Computed values

## hexagonal Mg-Au-Ag compound Mg₃Au₂Ag₃ (P6̄2m, no. 189)
PBEsol results
unit-cell volume: 141.8 Å³
number of formula units Z: 1

## monoclinic V-Mo-Co-Ni compound VMoCo₃Ni (C2, no. 5)
revPBE results
remark: doubtful
unit-cell volume (Z = 2): 145.2 Å³
volume per atom: 12.10 Å³

## orthorhombic Sn₄Se₂STe (Cmmm, no. 65)
SevenNet-l3i5 (machine-learned potential) results
unit-cell volume: 449.0 Å³
number of formula units Z: 2

## monoclinic Ag₂AlO(BO₃) (P2₁/c, no. 14)
r2SCAN results
unit-cell volume (Z = 4): 417.9 Å³

## kesterite-type copper zinc tin selenide
PET-OMat-S (machine-learned potential) results
unit-cell volume: 382.1 Å³
number of formula units Z: 2
volume per atom: 23.88 Å³

## orthorhombic Ca₂Cd₂SiGe (Imma, no. 74)
PBEsol results
unit-cell volume: 545.7 Å³
number of formula units Z: 4

## orthorhombic SbAs₃Se₆ (Pmc2₁, no. 26)
PET-OMat-S+D3(BJ) (machine-learned potential) results
unit-cell volume: 489.8 Å³
number of atoms in the cell: 20

## Hf3TiO8 (P-43m)
LDA results
unit-cell volume: 123.9 Å³
number of formula units Z: 1
volume per atom: 10.32 Å³

## cubic Hf₄BO₃ (Pm3̄m, no. 221)
r2SCAN results
unit-cell volume (8 atoms): 96.38 Å³

## triclinic Pd-Cu-Ag compound Pd₄Cu₇Ag (P1̄, no. 2)
r2SCAN results
unit-cell volume (12 atoms): 158.0 Å³
volume per atom: 13.17 Å³

## tetragonal Mg₂SeTe (I4̄2d, no. 122)
PBEsol results
unit-cell volume: 472.6 Å³
number of atoms in the cell: 16

## lammerite (copper(II) orthoarsenate)
r2SCAN results
unit-cell volume: 293.5 Å³
number of atoms in the cell: 26

## ReSnTeS2Se (Cm)
PBEsol results
unit-cell volume (Z = 4): 556.0 Å³

## MgCdZn2O4 (P3m1)
PBE results
unit-cell volume: 106.7 Å³
number of atoms in the cell: 8

## hcp elemental terbium (P6₃/mmc, no. 194)
revPBE results
unit-cell volume: 67.14 Å³
number of atoms in the cell: 2

## orthorhombic zirconium titanium molybdenum germanide ZrTi₂MoGe₈ (C222, no. 21)
PBEsol results
unit-cell volume (24 atoms): 380.9 Å³
volume per atom: 15.87 Å³

## monoclinic Mn₄PSb₃ (Pm, no. 6)
PBEsol results
unit-cell volume: 127.0 Å³
number of formula units Z: 1

## monoclinic Mg₂Pd₂TeSeO₁₂ (C2, no. 5)
r²SCAN+rVV10 results
unit-cell volume: 386.7 Å³
number of formula units Z: 2

## monoclinic Rh₄SiAs₃ (Pm, no. 6)
r2SCAN results
unit-cell volume: 121.0 Å³
number of formula units Z: 1

## tetragonal thorium platinum silicide ThPt₅Si (P4/mmm, no. 123)
r2SCAN results
unit-cell volume (7 atoms): 121.7 Å³

## triclinic lithium cobalt iron oxide Li₂CoFe₃O₈ (P1̄, no. 2)
r²SCAN+U results
unit-cell volume (14 atoms): 139.3 Å³
volume per atom: 9.950 Å³

## monoclinic BaRh₂SiS₆ (C2, no. 5)
r2SCAN results
unit-cell volume: 888.0 Å³
number of atoms in the cell: 40

## lanthanum dititanate pyrochlore
r2SCAN results
unit-cell volume: 1133 Å³
number of atoms in the cell: 88
volume per atom: 12.88 Å³

## orthorhombic titanium tungsten niobium silicide TiW₂NbSi₄ (Pmm2, no. 25)
PET-MAD-S 1.6 (machine-learned potential) results
remark: doubtful: it relaxed to a cell whose proportions differ from the given one's by over 8%
unit-cell volume: 124.6 Å³
number of formula units Z: 1